Computed values

tetragonal Sr5Au4Ge (P4/mmm, #123) | r²SCAN | plasma energy: 4.48 eV | vF,rms: 6.07 ×10⁵ m/s | ρλ: 16.2 ×10⁻¹⁶ Ω m² | minimum unscreened plasma frequency: 3.11 eV | maximum plasma frequency: 5.02 eV | product of resistivity and electron mean free path along the most favourable axis: 12.7 ×10⁻¹⁶ Ω m²
orthorhombic Zr2Ni3Si5 (Ibam, #72) | r²SCAN | plasma energy: 2.47 eV | vF,rms: 3.82 ×10⁵ m/s | ρλ: 33.0 ×10⁻¹⁶ Ω m² | minimum unscreened plasma frequency: 2.38 eV | maximum plasma frequency: 2.53 eV | product of resistivity and electron mean free path along the most favourable axis: 30.8 ×10⁻¹⁶ Ω m²
Y2Co3Al9 (Cmcm) | r²SCAN | plasma energy: 2.82 eV | vF,rms: 3.41 ×10⁵ m/s | ρλ: 22.5 ×10⁻¹⁶ Ω m² | minimum unscreened plasma frequency: 1.96 eV | maximum plasma frequency: 3.28 eV | product of resistivity and electron mean free path along the most favourable axis: 16.8 ×10⁻¹⁶ Ω m²
rhombohedral Ti6BiN (R-3m, #166) | r²SCAN | plasma energy: 2.56 eV | vF,rms: 2.45 ×10⁵ m/s | ρλ: 20.1 ×10⁻¹⁶ Ω m² | minimum unscreened plasma frequency: 2.26 eV | maximum plasma frequency: 3.08 eV | product of resistivity and electron mean free path along the most favourable axis: 13.7 ×10⁻¹⁶ Ω m²
Ca2Pd4ZnGe3 (P-4m2) | r²SCAN | plasma energy: 5.05 eV | vF,rms: 6.24 ×10⁵ m/s | ρλ: 12.5 ×10⁻¹⁶ Ω m² | minimum unscreened plasma frequency: 4.29 eV | maximum plasma frequency: 5.39 eV | product of resistivity and electron mean free path along the most favourable axis: 10.5 ×10⁻¹⁶ Ω m²
orthorhombic Mg5Pt2Ag (Pbam, #55) | r²SCAN | plasma energy: 5.51 eV | vF,rms: 8.08 ×10⁵ m/s | ρλ: 14.0 ×10⁻¹⁶ Ω m² | minimum unscreened plasma frequency: 5.26 eV | maximum plasma frequency: 5.88 eV | product of resistivity and electron mean free path along the most favourable axis: 12.7 ×10⁻¹⁶ Ω m²
orthorhombic Sc5Co2Al4 (Pbam, #55) | r²SCAN | plasma energy: 2.65 eV | vF,rms: 3.30 ×10⁵ m/s | ρλ: 24.4 ×10⁻¹⁶ Ω m² | minimum unscreened plasma frequency: 1.68 eV | maximum plasma frequency: 3.55 eV | product of resistivity and electron mean free path along the most favourable axis: 15.1 ×10⁻¹⁶ Ω m²
orthorhombic Pd5Pt6Cu (Immm, #71) | r²SCAN | plasma energy: 4.89 eV | vF,rms: 3.04 ×10⁵ m/s | ρλ: 7.35 ×10⁻¹⁶ Ω m² | minimum unscreened plasma frequency: 4.56 eV | maximum plasma frequency: 5.27 eV | product of resistivity and electron mean free path along the most favourable axis: 6.40 ×10⁻¹⁶ Ω m²
orthorhombic MgAg2Au3 (Cmmm, #65) | r²SCAN | plasma energy: 7.29 eV | vF,rms: 11.6 ×10⁵ m/s | ρλ: 11.2 ×10⁻¹⁶ Ω m² | minimum unscreened plasma frequency: 7.21 eV | maximum plasma frequency: 7.34 eV | product of resistivity and electron mean free path along the most favourable axis: 10.8 ×10⁻¹⁶ Ω m²
Y2Pd3ZnGe4 (P-4m2) | r²SCAN | plasma energy: 4.52 eV | vF,rms: 6.93 ×10⁵ m/s | ρλ: 17.3 ×10⁻¹⁶ Ω m² | minimum unscreened plasma frequency: 3.86 eV | maximum plasma frequency: 4.82 eV | product of resistivity and electron mean free path along the most favourable axis: 15.5 ×10⁻¹⁶ Ω m²
orthorhombic Ca3Pd3Ge (Cmcm, #63) | r²SCAN | plasma energy: 3.21 eV | vF,rms: 3.96 ×10⁵ m/s | ρλ: 20.4 ×10⁻¹⁶ Ω m² | minimum unscreened plasma frequency: 2.19 eV | maximum plasma frequency: 3.81 eV | product of resistivity and electron mean free path along the most favourable axis: 16.2 ×10⁻¹⁶ Ω m²
hexagonal VCoIr (P6_3/mmc, #194) | r²SCAN | plasma energy: 3.05 eV | vF,rms: 3.36 ×10⁵ m/s | ρλ: 21.4 ×10⁻¹⁶ Ω m² | minimum unscreened plasma frequency: 2.45 eV | maximum plasma frequency: 3.98 eV | product of resistivity and electron mean free path along the most favourable axis: 12.9 ×10⁻¹⁶ Ω m²
tetragonal BaPt2In2 (I4/mmm, #139) | r²SCAN | plasma energy: 4.54 eV | vF,rms: 7.12 ×10⁵ m/s | ρλ: 17.8 ×10⁻¹⁶ Ω m² | minimum unscreened plasma frequency: 3.54 eV | maximum plasma frequency: 4.97 eV | product of resistivity and electron mean free path along the most favourable axis: 15.2 ×10⁻¹⁶ Ω m²
monoclinic FeRh2Ir (Cm, #8) | r²SCAN | plasma energy: 4.45 eV | vF,rms: 3.52 ×10⁵ m/s | ρλ: 10.2 ×10⁻¹⁶ Ω m² | minimum unscreened plasma frequency: 2.51 eV | maximum plasma frequency: 6.21 eV | product of resistivity and electron mean free path along the most favourable axis: 5.87 ×10⁻¹⁶ Ω m²
tetragonal Ba2Au4In3Bi (P-4m2, #115) | r²SCAN | plasma energy: 3.38 eV | vF,rms: 4.32 ×10⁵ m/s | ρλ: 22.9 ×10⁻¹⁶ Ω m² | minimum unscreened plasma frequency: 2.25 eV | maximum plasma frequency: 3.82 eV | product of resistivity and electron mean free path along the most favourable axis: 17.9 ×10⁻¹⁶ Ω m²
orthorhombic Mg2Ag8Al (Immm, #71) | r²SCAN | plasma energy: 6.19 eV | vF,rms: 9.46 ×10⁵ m/s | ρλ: 13.2 ×10⁻¹⁶ Ω m² | minimum unscreened plasma frequency: 4.76 eV | maximum plasma frequency: 6.88 eV | product of resistivity and electron mean free path along the most favourable axis: 11.3 ×10⁻¹⁶ Ω m²